Calculated properties

hexagonal CdYCu (P-62m, no. 189) was studied in r2SCAN, where its volume of the conventional unit cell equals 186.1 Å³, its number of formula units Z equals 3 and its volume per atom equals 20.68 Å³.